crystal & space group & theory & result \\
\hline
Bi$_3$SbSe$_2$Y$_6$ & C2/m & r2SCAN+rVV10 & Bader volume averaged over Y sites 16.9 Å^3; Bader volume averaged over Bi sites 42.6 Å^3; Bader volume averaged over Sb sites 41.7 Å^3; Bader volume averaged over Se sites 34.4 Å^3 \\
Sr-Rh-Sn compound Sr$_3$Rh$_2$Sn$_4$ & C2/m & DFT-r2SCAN & Bader volume averaged over Sr sites 20.6 Å^3; Bader volume averaged over Rh sites 25.0 Å^3; Bader volume averaged over Sn sites 33.5 Å^3 \\
Ta-Nb-W compound Ta$_6$NbW$_5$ & Immm & DFT-r2SCAN & Bader volume averaged over Ta sites 15.2 Å^3; Bader volume averaged over Nb sites 15.7 Å^3; Bader volume averaged over W sites 19.3 Å^3 \\
CdCl$_2$O$_2$Pb$_2$ & C2/m & r2SCAN+rVV10 & Bader volume averaged over Pb sites 24.5 Å^3; Bader volume averaged over Cd sites 15.2 Å^3; Bader volume averaged over O sites 13.7 Å^3; Bader volume averaged over Cl sites 29.0 Å^3 \\
niobium nitride (NbN) & I4$_1$md & DFT-r2SCAN & Bader volume averaged over Nb sites 11.6 Å^3; Bader volume averaged over N sites 10.2 Å^3 \\
Ho-Mg compound HoMg$_2$ & P6$_3$/mmc & DFT-r2SCAN & Bader volume averaged over Ho sites 26.0 Å^3; Bader volume averaged over Mg sites 20.2 Å^3 \\
CaFeO$_7$P$_2$ & P2$_1$/c & r2SCAN+U & Bader volume averaged over Ca sites 12.0 Å^3; Bader volume averaged over Fe sites 10.1 Å^3; Bader volume averaged over P sites 2.8 Å^3; Bader volume averaged over O sites 14.7 Å^3 \\
nickel palladium antimonide (NiPd$_3$Sb$_8$) & R$\bar{3}$ & DFT-r2SCAN & Bader volume averaged over Ni sites 14.4 Å^3; Bader volume averaged over Pd sites 19.7 Å^3; Bader volume averaged over Sb sites 24.6 Å^3 \\
Sr-Pt-Sn compound Sr$_2$PtSn$_3$ & Fmmm & DFT-r2SCAN & Bader volume averaged over Sr sites 21.0 Å^3; Bader volume averaged over Pt sites 34.2 Å^3; Bader volume averaged over Sn sites 34.5 Å^3 \\
bismuth indium telluride (Bi$_3$InTe$_4$) & Pm & r2SCAN+rVV10 & Bader volume averaged over Bi sites 30.9 Å^3; Bader volume averaged over In sites 21.2 Å^3; Bader volume averaged over Te sites 39.3 Å^3 \\
Pd$_5$Sb$_2$Se$_2$ & C2/m & DFT-r2SCAN & Bader volume averaged over Pd sites 18.4 Å^3; Bader volume averaged over Sb sites 21.1 Å^3; Bader volume averaged over Se sites 23.1 Å^3 \\
scandium vanadium silicide (ScV$_5$Si$_5$) & C2/m & DFT-r2SCAN & Bader volume averaged over Sc sites 9.9 Å^3; Bader volume averaged over V sites 10.7 Å^3; Bader volume averaged over Si sites 17.3 Å^3 \\
Ti4AuC3 & P63/mmc & DFT-r2SCAN & Bader volume averaged over Ti sites 8.5 Å^3; Bader volume averaged over Au sites 23.8 Å^3; Bader volume averaged over C sites 12.8 Å^3 \\
CGe$_2$Mn$_4$N & P$\bar{3}$m1 & DFT-r2SCAN & Bader volume averaged over Mn sites 9.7 Å^3; Bader volume averaged over Ge sites 18.3 Å^3; Bader volume averaged over C sites 10.4 Å^3; Bader volume averaged over N sites 10.7 Å^3 \\
La-Co compound LaCo$_3$ & R$\bar{3}$m & DFT-r2SCAN & Bader volume averaged over La sites 23.8 Å^3; Bader volume averaged over Co sites 16.2 Å^3 \\
YSc2Pd4Ga & R-3m & DFT-r2SCAN & Bader volume averaged over Y sites 15.3 Å^3; Bader volume averaged over Sc sites 10.8 Å^3; Bader volume averaged over Pd sites 23.3 Å^3; Bader volume averaged over Ga sites 14.5 Å^3 \\
barium copper germanide (BaCuGe) & P$\bar{6}$m2 & DFT-r2SCAN & Bader volume averaged over Ba sites 28.4 Å^3; Bader volume averaged over Cu sites 20.8 Å^3; Bader volume averaged over Ge sites 28.7 Å^3 \\
PS$_3$Te & P2$_1$/c & r2SCAN+rVV10 & Bader volume averaged over P sites 11.2 Å^3; Bader volume averaged over Te sites 32.8 Å^3; Bader volume averaged over S sites 28.9 Å^3 \\
Co-Ni-Zn compound CoNi$_2$Zn$_8$ & Immm & DFT-r2SCAN & Bader volume averaged over Co sites 13.1 Å^3; Bader volume averaged over Ni sites 13.2 Å^3; Bader volume averaged over Zn sites 12.8 Å^3 \\
VCo5Ga2 & I4/mmm & DFT-r2SCAN & Bader volume averaged over V sites 9.3 Å^3; Bader volume averaged over Co sites 11.9 Å^3; Bader volume averaged over Ga sites 12.1 Å^3 \\
strontium cobalt ruthenium silicide (SrCoRuSi$_2$) & I$\bar{4}$m2 & DFT-r2SCAN & Bader volume averaged over Sr sites 17.4 Å^3; Bader volume averaged over Co sites 14.7 Å^3; Bader volume averaged over Ru sites 21.2 Å^3; Bader volume averaged over Si sites 17.0 Å^3 \\
Sc-Fe-Al compound Sc$_2$FeAl$_3$ & P6$_3$/mmc & DFT-r2SCAN & Bader volume averaged over Sc sites 12.3 Å^3; Bader volume averaged over Fe sites 23.6 Å^3; Bader volume averaged over Al sites 18.2 Å^3 \\
Zr-Bi compound Zr$_3$Bi & P2$_1$/m & DFT-r2SCAN & Bader volume averaged over Zr sites 21.2 Å^3; Bader volume averaged over Bi sites 32.9 Å^3 \\
Y3IrAg & Fmmm & DFT-r2SCAN & Bader volume averaged over Y sites 18.1 Å^3; Bader volume averaged over Ir sites 34.1 Å^3; Bader volume averaged over Ag sites 34.1 Å^3 \\
Er3Ag3Ga8 & Immm & DFT-r2SCAN & Bader volume averaged over Er sites 16.8 Å^3; Bader volume averaged over Ag sites 19.4 Å^3; Bader volume averaged over Ga sites 18.7 Å^3 \\
Sc2ZrAl2 & Cmcm & DFT-r2SCAN & Bader volume averaged over Sc sites 13.2 Å^3; Bader volume averaged over Zr sites 23.3 Å^3; Bader volume averaged over Al sites 25.7 Å^3 \\
thallium cerium copper chloride (TlCeCu$_2$Cl$_8$) & Cmmm & r2SCAN+U & Bader volume averaged over Tl sites 32.4 Å^3; Bader volume averaged over Ce sites 18.1 Å^3; Bader volume averaged over Cu sites 13.4 Å^3; Bader volume averaged over Cl sites 32.6 Å^3 \\
Cl$_3$NNd$_2$ & Pbcn & DFT-r2SCAN & Bader volume averaged over Nd sites 19.0 Å^3; Bader volume averaged over N sites 16.9 Å^3; Bader volume averaged over Cl sites 30.2 Å^3 \\
C14 Os$_2$Yb & - & DFT-r2SCAN & Bader volume averaged over Yb sites 13.8 Å^3; Bader volume averaged over Os sites 19.3 Å^3 \\
Nb8PdSi2Sb4 & I-42m & DFT-r2SCAN & Bader volume averaged over Nb sites 15.7 Å^3; Bader volume averaged over Pd sites 20.3 Å^3; Bader volume averaged over Si sites 15.5 Å^3; Bader volume averaged over Sb sites 24.5 Å^3 \\
potassium gold sulfide (K$_4$Au$_6$S$_5$) & P$\bar{6}$2c & r2SCAN+rVV10 & Bader volume averaged over K sites 20.8 Å^3; Bader volume averaged over Au sites 28.7 Å^3; Bader volume averaged over S sites 26.4 Å^3 \\
SrCu3Ag2 & P6/mmm & DFT-r2SCAN & Bader volume averaged over Sr sites 18.4 Å^3; Bader volume averaged over Cu sites 16.9 Å^3; Bader volume averaged over Ag sites 19.7 Å^3 \\